Computed values

r2SCAN predicts that TiPt5Al (P4/mmm) has a reflectivity at 450 nm of 67 %, a reflectivity at 550 nm of 63 %, a reflectivity at 633 nm of 62 % and a reflectivity at 650 nm of 62 %.
r2SCAN predicts that Tm4Zn5Ge6 (Cmc21) has a reflectivity at 450 nm of 54 %, a reflectivity at 550 nm of 54 %, a reflectivity at 633 nm of 51 % and a reflectivity at 650 nm of 51 %.
r2SCAN gives Ir5BeGa4 (P4/mmm) a reflectivity at 450 nm of 45 %, a reflectivity at 550 nm of 46 %, a reflectivity at 633 nm of 48 % and a reflectivity at 650 nm of 49 %.
r2SCAN gives Mg4Pd2AgAu (R-3m) a reflectivity at 450 nm of 66 %, a reflectivity at 550 nm of 61 %, a reflectivity at 633 nm of 80 % and a reflectivity at 650 nm of 83 %.